Calculated properties

According to DFT-HSE06, Rb3Zn2NiF9 in P-3m1, No. 164 has a calculated smallest direct gap of 6.36 eV.

According to HSE06 with r²SCAN's spin-orbit shift, a PtTe2/MoO3 heterobilayer (remark: unreliable, as it has next to no gap) has a calculated band gap of MoO3 of 3.04 eV and a calculated band gap of PtTe2 of 0.646 eV.

At the DFT-PBEsol level, GaPV2O8 in C2/m, No. 12 (on the lattice of AlGaV2O8) shows a near-Fermi-level density of states (DOS, window half-width ≈ 0.4 eV) of 0.407 states/eV per atom, a spin polarization P close to the Fermi level of 90.11 % and a max. atomic spin moment ms of 0.694 μ_B.

At the DFT-r2SCAN level, Ni4GeSi3 in P21/m, No. 11 shows a calculated density of 6.64 g/cm³, an energy relative to competing phases of 23 meV per atom, a crystal binding energy relative to isolated atoms of 4.97 eV atom⁻¹ and a total density of states (TDOS) at EF of 0.26 per eV per atom.

According to DFT-PBEsol, MnCo3Te2Se2 in Cmm2, No. 35 has an E_form of -0.14 eV atom⁻¹.

At the r²SCAN+U level, Cu5FeO4 in P-1, No. 2 shows a K0 of 67 GPa.

According to r²SCAN+rVV10, C15H13BrO3S in P21, No. 4 has a hole mass along the a-axis of 4.6 m0 and an effective hole mass parallel to b of 19 m0.

At the DFT-r2SCAN level, CuZnCr4S8 in F-43m, No. 216 shows an average volume per atom of 17.4 Å³/atom.

According to r²SCAN shifted to the HSE06 gap, Tl2SrPbO6 in R3 has a long-wavelength index of refraction of 2.39, an electronic part of the relative permittivity (εel) of 5.73, a real part of the complex refractive index at 589 nm of 2.64, a long-wavelength Δn of 0.069, a birefringence Δn at 589 nm of 0.132 and an E_onset (direct absorption, α = 1/μm) of 1.59 eV.

At the r²SCAN+U level, orthopyroxene-type cobalt metasilicate shows a mean on-site interatomic force constant (IFC) for Co of 181 N/m, a mean on-site interatomic force constant (IFC) for Si of 716 N/m and a mean on-site interatomic force constant (IFC) for O of 323 N/m.

At the r²SCAN with HSE06 band edges level, interstitial O in YOF in Pnma (in the growth that favours it most) shows a formation energy with the Fermi level at midgap of -0.34 eV.

At the DFT-r2SCAN level, NaBa3NpO6 in R-3c, No. 167 shows a convex hull distance ΔE_hull of 0.0 meV per atom, a crystal binding energy relative to isolated atoms of 5.58 eV atom⁻¹, a calculated density of 6.50 g/cm³ and a formation energy with SOC of -2.997 eV atom⁻¹.

At the DFT-r2SCAN level, TaPt3 in Pmmn shows a bare conduction-electron plasma energy Ep of 3.79 eV, an unscreened plasma energy (minimum over polarisation directions) of 2.75 eV, a lowest plasmon frequency of 13.78 eV, a solar absorptance of an opaque sample of 46 %, a visible transmittance T_vis at a film thickness of 10 nm of 17 % and a spectral width of the hyperbolic regime of 0.00 eV.

At the r²SCAN+D3(BJ) level, Sb2O3 (antimony trioxide) in P21/m, No. 11 (at 6 GPa) shows a conduction-band effective mass of 0.58 m0.

At the r²SCAN+rVV10 level, NaLiPo in Pnma shows a convex hull distance ΔE_hull of 0.0 meV per atom, a crystal binding energy relative to isolated atoms of 2.72 eV atom⁻¹, a calculated density of 5.06 g/cm³ and a formation energy with SOC of -0.915 eV atom⁻¹.

According to DFT-r2SCAN, BaAlSn3 in Cmcm, No. 63 has a K0 of 46 GPa.

At the DFT-r2SCAN level, Na2MgZrS4 in P2/m shows an electron effective mass mn* (density of states) of 1.1 m0, a conduction band effective density of states Nc at room temperature of 3.1e+19 per cm³, a spacing of the two lowest CBs of 1.39 eV, an effective hole mass of 1.1 m0, a hole DOS effective mass of 2.4 m0 and a valence band effective density of states Nv at room temperature of 9.4e+19 per cm³.

At the DFT-r2SCAN level, YRhAu2 in P4/mmm, No. 123 shows an E_form of -0.71 eV atom⁻¹.

At the Eliashberg theory (on r²SCAN's linear response, with PBEsol's spin-orbit correction) level, Pd2Te in Cmc21 (spin-orbit: if heavy) shows a coherence length ξ of the defect-free superconductor from r2SCAN, with any correction for spin-orbit interaction of 102 nm, a relative spread of the superconducting gap over the Fermi surface (r2SCAN, with any SOC correction) of 32 % and a λ⟨ω²⟩ (r2SCAN, with any SOC correction) of 66 meV².

According to DFT-r2SCAN, the (210) face of InRhTeO6 in P42nm, No. 102 (remark: may be polar) has an E_surf of 1.34 J m⁻².

According to AM05, the (110) face of Co2NiAg in P4mm, No. 99 (3.7 Å film) (remark: doubtful: it includes the strain energy of another functional's geometry) has an E_surf of 2.32 J m⁻².

According to DFT-r2SCAN, BaFeAl4 in Pmma, No. 51 has a mean Bader basin volume V_Bader of Ba of 28.5 Å³, a mean Bader basin volume V_Bader of Fe of 31.0 Å³ and a mean Bader basin volume V_Bader of Al of 16.8 Å³.

According to DFT-r2SCAN, NdPtSn in Pnma, No. 62 has a CIE L* of 71, a colour parameter a* of 3, a b* value of 1 and a chroma (C*ab) of 4.

At the r²SCAN shifted to the HSE06 gap level, sibirskite (CaBO2(OH)) shows a refractive index (589 nm, 33° from c) of 1.58, a 589 nm refractive index along an indicatrix axis inclined at 54° to a of 1.66 and a refractive index for 589 nm light polarised parallel to the b-axis of 1.66. When CaBO2(OH) (P21/c) is measured, the refractive index is 1.555 (sibirskite, at 589 nm, least principal value).

At the r²SCAN+U level, Sc2AlCrO6 in R3, No. 146 shows a convex hull distance ΔE_hull of 52 meV per atom and a calculated density of 4.32 g/cm³.

According to DFT-r2SCAN, SrMg3Si3 in Cmcm has a bare conduction-electron plasma energy Ep of 2.45 eV, an unscreened plasma energy (minimum over polarisation directions) of 0.80 eV, a lowest plasmon frequency of 13.30 eV, a solar absorptance of an opaque sample of 57 %, a visible transmittance T_vis at a film thickness of 10 nm of 30 % and a spectral width of the hyperbolic regime of 0.17 eV.

At the DFT-r2SCAN level, Ti2ZnN in P63/mmc shows a CIE L* of 75, a colour parameter a* of 4, a b* value of -3 and a chroma (C*ab) of 5.

At the DFT-r2SCAN level, MgCo4Si6 in I-42m, No. 121 (remark: metallic, and in good metals electrons carry most of the heat) shows a ratio of bulk modulus to shear modulus of 1.79, a vl of 7.68 km/s, a shear wave velocity of 4.35 km/s, an average sound velocity of 4.84 km/s, a Debye characteristic temperature of 611 K and a minimal lattice thermal conductivity (k_min) of 1.6 W/m-K.

According to r²SCAN+SOC, TiP-type HfAs in P63/mmc (remark: The undoped crystal's own electrons and holes change the coefficient by 10 μV/K or more up to 10²¹ per cm³ at 300 K, up to 10²¹ at 600 K and up to 10²¹ at 900 K, and the second set's often at heavier doping and lower temperature too. Those values, of which some even have their sign reversed, hang on the overlap, and on giving electrons and holes the same relaxation time. r2SCAN can close a real gap. HSE06 gives these bands no gap) has a σ/τ (undoped, 300 K) of 140 ×10¹⁸ per Ω m s, a σ/τ (undoped, 600 K) of 150 ×10¹⁸ per Ω m s and a σ/τ (undoped, 900 K) of 160 ×10¹⁸ per Ω m s.

According to DFT-PBEsol, MgCd2AsClI2 in Pm, No. 6 (remark: doubtful) has a mean clamped-ion dielectric constant of 5.317 and a long-wavelength refractive index n∞ averaged over polarisation directions of 2.306.

At the DFT-r2SCAN level, ZrNbMo in I4mm, No. 107 shows an average volume per atom of 18.6 Å³/atom.

According to DFT-r2SCAN, Li2CdSiS4 in I-4, No. 82 has an in-plane electron effective mass m*ab of 0.38 m0 and an electron effective mass along c of 0.45 m0.